DFT results

## Bi2 Cl8 Mg3 S2 [C2/m]
rev-vdW-DF2 results
cell volume V (30 atoms): 739.9 Å³

## Ga4 H4 K1 Rb3 [Pm]
SevenNet-l3i5+D3(BJ) (machine-learned potential) results
cell volume V: 270.9 Å³
number of atoms in the cell: 12
volume per atom: 22.58 Å³

## Hg1 Mg3 Te4 [P-43m]
PET-OMat-S (machine-learned potential) results
cell volume V: 281.0 Å³
number of formula units Z: 1

## Ag1 Cu3 Sr4 Zn2 [Cm]
PBEsol results
cell volume V (20 atoms): 483.3 Å³
volume per atom: 24.17 Å³

## Ba1 Li1 P2 Sc1 [I-4m2]
HSE06 results
cell volume V (Z = 2): 234.9 Å³

## Al1 In1 P1 Sb1 [Pmm2]
LDA results
cell volume V: 105.9 Å³
number of formula units Z: 1

## suredaite (PbSnS₃)
HSE06+D3 results
cell volume V: 444.8 Å³
number of formula units Z: 4
volume per atom: 22.24 Å³

## NiFe2VO6 [R32]
r2SCAN results
cell volume V (hexagonal axes): 588.0 Å³
number of atoms in the cell: 60